Calculated properties

Ba3Cu2Al9 in Immm by DFT (r2SCAN) -> conventional cell volume (Z = 2) 656.0 Å³
TiFe2Rh in F-43m by DFT (r2SCAN) -> conventional cell volume 211.7 Å³, number of atoms in the cell 16
rhombohedral Zn5Mg in R32 by HISS -> conventional cell volume (hexagonal axes, Z = 3) 283.7 Å³
EuNiGe3 in I4mm by DFT (PBEsol) -> conventional cell volume (10 atoms) 178.6 Å³
β-FeSe in P4/nmm by PBE+U -> conventional cell volume (4 atoms) 110.3 Å³
tetragonal ZnLi2GeSe4 in I-4 by DFT (PBEsol) -> conventional cell volume 367.4 Å³, number of atoms in the cell 16
rhombohedral Fe2AgIO6 in R3 by r2SCAN+rVV10 -> conventional cell volume (hexagonal axes) 361.0 Å³, number of atoms in the cell 30
hexagonal AuKO in P63/mmc by DFT (PBEsol) -> conventional cell volume 116.0 Å³, number of formula units Z 2, volume per atom 19.33 Å³
orthorhombic cobalt chromate in Cmcm by DFT (r2SCAN) -> conventional cell volume (Z = 4) 278.4 Å³
NaLa2NbO6 in R3 by DFT (PBEsol) -> conventional cell volume (hexagonal axes, Z = 3) 420.9 Å³
tetragonal Ga2AgTi in P4/mmm by MACE-MPA-0 (machine-learned potential) -> conventional cell volume (Z = 1) 64.78 Å³
rhombohedral Ga4In3As7 in R3m by DFT (PBE) -> conventional cell volume (hexagonal axes, Z = 3) 1104 Å³
monoclinic NpAsTe in P21/m by r2SCAN+rVV10 -> conventional cell volume (6 atoms) 156.2 Å³
tetragonal Al2S2Te in I41md by MS1 -> conventional cell volume (20 atoms) 525.6 Å³, volume per atom 26.28 Å³
tetragonal iron(II) telluride in P4/nmm by DFT-LDA -> conventional cell volume 82.94 Å³, number of formula units Z 2
orthorhombic AuSbPI in Pmc21 by PBE+D3(BJ) -> conventional cell volume (8 atoms) 194.8 Å³, volume per atom 24.35 Å³